DFT results

Crystal & Space group & Functional & Result \\
\hline
Sn$_{6}$CuY$_{2}$ & Cmmm, no. 65 & r²SCAN & unscreened free-electron (Drude) plasma energy 4.46 eV; minimum Drude plasma frequency over polarization directions 2.77 eV; lowest-energy plasmon 13.91 eV; quasi-static Q$_{LSPR}$ (−ε$_{1}$/ε$_{2}$) at 633 nm 0.32; solar absorptivity of the opaque material 33 %; visible light transmission (VLT) through a 10 nm film 18 % \\
Ag$_{2}$MgY$_{3}$ & P4/mmm, no. 123 & r²SCAN & unscreened free-electron (Drude) plasma energy 3.84 eV; minimum Drude plasma frequency over polarization directions 3.57 eV; lowest-energy plasmon 11.22 eV; quasi-static Q$_{LSPR}$ (−ε$_{1}$/ε$_{2}$) at 633 nm 0.29; solar absorptivity of the opaque material 41 %; visible light transmission (VLT) through a 10 nm film 39 % \\
SnInBa & P-6m2, no. 187 & r²SCAN & unscreened free-electron (Drude) plasma energy 3.80 eV; minimum Drude plasma frequency over polarization directions 2.48 eV; lowest-energy plasmon 10.32 eV; interband transition threshold 0.58 eV; solar absorptivity of the opaque material 54 %; visible light transmission (VLT) through a 10 nm film 32 % \\
Hf4SiC2P & P-6m2 & r²SCAN & unscreened free-electron (Drude) plasma energy 3.38 eV; minimum Drude plasma frequency over polarization directions 1.98 eV; lowest-energy plasmon 20.19 eV; quasi-static Q$_{LSPR}$ (−ε$_{1}$/ε$_{2}$) at 633 nm 0.15; solar absorptivity of the opaque material 47 %; visible light transmission (VLT) through a 10 nm film 28 % \\
RuTaAs & Pnma, no. 62 & r²SCAN & unscreened free-electron (Drude) plasma energy 1.98 eV; minimum Drude plasma frequency over polarization directions 1.58 eV; lowest-energy plasmon 23.06 eV; solar absorptivity of the opaque material 44 %; visible light transmission (VLT) through a 10 nm film 16 %; hyperbolic window width 0.00 eV \\
Zn$_{10}$Pd$_{2}$Ca & Fmmm, no. 69 & r²SCAN & unscreened free-electron (Drude) plasma energy 5.96 eV; minimum Drude plasma frequency over polarization directions 5.53 eV; lowest-energy plasmon 11.86 eV; quasi-static Q$_{LSPR}$ (−ε$_{1}$/ε$_{2}$) at 633 nm 1.5; solar absorptivity of the opaque material 21 %; visible light transmission (VLT) through a 10 nm film 29 % \\
Al$_{4}$CuPd$_{3}$Sr$_{2}$ & P-4m2, no. 115 & r²SCAN & unscreened free-electron (Drude) plasma energy 5.03 eV; minimum Drude plasma frequency over polarization directions 4.00 eV; lowest-energy plasmon 11.96 eV; quasi-static Q$_{LSPR}$ (−ε$_{1}$/ε$_{2}$) at 633 nm 1.0; solar absorptivity of the opaque material 26 %; visible light transmission (VLT) through a 10 nm film 37 % \\
Ca3Pd2P3 & Cmcm & r²SCAN & unscreened free-electron (Drude) plasma energy 2.71 eV; minimum Drude plasma frequency over polarization directions 1.65 eV; lowest-energy plasmon 15.43 eV; solar absorptivity of the opaque material 62 %; visible light transmission (VLT) through a 10 nm film 42 %; hyperbolic window width 0.57 eV \\
HfMo7 & Im-3m & r²SCAN & unscreened free-electron (Drude) plasma energy 7.01 eV; lowest-energy plasmon 11.21 eV; quasi-static Q$_{LSPR}$ (−ε$_{1}$/ε$_{2}$) at 633 nm 0.07; solar absorptivity of the opaque material 32 %; visible light transmission (VLT) through a 10 nm film 13 %; ⟨ε$_{2}$^inter⟩ (800–2500 nm) 38 \\
GaTiMg$_{2}$ & P4/mmm, no. 123 & r²SCAN & unscreened free-electron (Drude) plasma energy 2.50 eV; minimum Drude plasma frequency over polarization directions 1.54 eV; lowest-energy plasmon 13.95 eV; solar absorptivity of the opaque material 45 %; visible light transmission (VLT) through a 10 nm film 19 %; hyperbolic window width 0.00 eV \\
SnPdSm & Pnma, no. 62 & r²SCAN & unscreened free-electron (Drude) plasma energy 3.50 eV; minimum Drude plasma frequency over polarization directions 3.17 eV; lowest-energy plasmon 13.50 eV; solar absorptivity of the opaque material 51 %; visible light transmission (VLT) through a 10 nm film 37 %; hyperbolic window width 0.00 eV \\
AlCo$_{2}$FeC & P4/mmm, no. 123 & r²SCAN & unscreened free-electron (Drude) plasma energy 2.63 eV; lowest-energy plasmon 17.06 eV; solar absorptivity of the opaque material 49 %; visible light transmission (VLT) through a 10 nm film 30 %; ⟨ε$_{2}$^inter⟩ (800–2500 nm) 30 \\
TaTiF & Cm, no. 8 & r²SCAN+rVV10 & unscreened free-electron (Drude) plasma energy 3.62 eV; minimum Drude plasma frequency over polarization directions 0.15 eV; lowest-energy plasmon 13.05 eV; solar absorptivity of the opaque material 48 %; visible light transmission (VLT) through a 10 nm film 28 %; hyperbolic window width 0.28 eV \\
ZnPt$_{6}$Mg$_{5}$ & Immm, no. 71 & r²SCAN & unscreened free-electron (Drude) plasma energy 6.99 eV; minimum Drude plasma frequency over polarization directions 5.59 eV; lowest-energy plasmon 16.23 eV; quasi-static Q$_{LSPR}$ (−ε$_{1}$/ε$_{2}$) at 633 nm 0.74; solar absorptivity of the opaque material 28 %; visible light transmission (VLT) through a 10 nm film 29 % \\
GaBa$_{2}$ & I4/mmm, no. 139 & r²SCAN+rVV10 & unscreened free-electron (Drude) plasma energy 3.58 eV; minimum Drude plasma frequency over polarization directions 2.38 eV; lowest-energy plasmon 8.69 eV; quasi-static Q$_{LSPR}$ (−ε$_{1}$/ε$_{2}$) at 633 nm 0.34; solar absorptivity of the opaque material 44 %; visible light transmission (VLT) through a 10 nm film 41 % \\
ScHfPt4Ge2 & Amm2 & r²SCAN & unscreened free-electron (Drude) plasma energy 3.61 eV; minimum Drude plasma frequency over polarization directions 1.77 eV; lowest-energy plasmon 17.15 eV; solar absorptivity of the opaque material 50 %; visible light transmission (VLT) through a 10 nm film 19 %; hyperbolic window width 0.00 eV \\
Zn$_{2}$Au$_{2}$MgSc & P-3m1, no. 164 & r²SCAN & unscreened free-electron (Drude) plasma energy 6.07 eV; minimum Drude plasma frequency over polarization directions 6.02 eV; lowest-energy plasmon 11.53 eV; quasi-static Q$_{LSPR}$ (−ε$_{1}$/ε$_{2}$) at 633 nm 0.45; solar absorptivity of the opaque material 33 %; visible light transmission (VLT) through a 10 nm film 33 % \\
Ca2YTe3 & Immm & r²SCAN+rVV10 & unscreened free-electron (Drude) plasma energy 3.43 eV; minimum Drude plasma frequency over polarization directions 3.06 eV; lowest-energy plasmon 1.45 eV; width of the transparent window on the high-energy side of the plasmon 1.02 eV; solar absorptivity of the opaque material 68 %; visible light transmission (VLT) through a 10 nm film 86 % \\
RuZr$_{6}$N$_{4}$ & Cmcm, no. 63 & r²SCAN & unscreened free-electron (Drude) plasma energy 3.51 eV; minimum Drude plasma frequency over polarization directions 2.40 eV; lowest-energy plasmon 15.70 eV; quasi-static Q$_{LSPR}$ (−ε$_{1}$/ε$_{2}$) at 633 nm 0.37; solar absorptivity of the opaque material 40 %; visible light transmission (VLT) through a 10 nm film 30 % \\
Zr$_{4}$Hf$_{5}$Sc$_{2}$ & C2/m, no. 12 & r²SCAN & unscreened free-electron (Drude) plasma energy 3.30 eV; minimum Drude plasma frequency over polarization directions 3.22 eV; lowest-energy plasmon 8.05 eV; quasi-static Q$_{LSPR}$ (−ε$_{1}$/ε$_{2}$) at 633 nm 0.37; solar absorptivity of the opaque material 38 %; visible light transmission (VLT) through a 10 nm film 30 % \\
Mg4Rh2In3 & C2/m & r²SCAN & unscreened free-electron (Drude) plasma energy 4.86 eV; minimum Drude plasma frequency over polarization directions 4.10 eV; lowest-energy plasmon 12.87 eV; quasi-static Q$_{LSPR}$ (−ε$_{1}$/ε$_{2}$) at 633 nm 0.26; solar absorptivity of the opaque material 39 %; visible light transmission (VLT) through a 10 nm film 32 % \\
CuAgAu3 & C2/m & r²SCAN & unscreened free-electron (Drude) plasma energy 7.67 eV; minimum Drude plasma frequency over polarization directions 7.48 eV; quasi-static Q$_{LSPR}$ (−ε$_{1}$/ε$_{2}$) at 633 nm 1.4; solar absorptivity of the opaque material 22 %; visible light transmission (VLT) through a 10 nm film 42 %; hyperbolic window width 0.00 eV \\
Rh$_{3}$Fe$_{2}$ & I4/mmm, no. 139 & r²SCAN & unscreened free-electron (Drude) plasma energy 5.12 eV; minimum Drude plasma frequency over polarization directions 4.53 eV; lowest-energy plasmon 8.64 eV; quasi-static Q$_{LSPR}$ (−ε$_{1}$/ε$_{2}$) at 633 nm 0.10; solar absorptivity of the opaque material 38 %; visible light transmission (VLT) through a 10 nm film 16 % \\
NiMgCaGe$_{2}$ & I-4m2, no. 119 & r²SCAN & unscreened free-electron (Drude) plasma energy 4.05 eV; minimum Drude plasma frequency over polarization directions 3.73 eV; lowest-energy plasmon 14.66 eV; solar absorptivity of the opaque material 49 %; visible light transmission (VLT) through a 10 nm film 29 %; hyperbolic window width 0.00 eV \\